First-principles data

CrCo5Ga4 [#123]
functional: r²SCAN
cell volume (Z = 1): 116.0 Å³

Ti5NbIr6 [#71]
functional: BEEF-vdW
cell volume: 366.6 Å³
number of formula units Z: 2
volume per atom: 15.27 Å³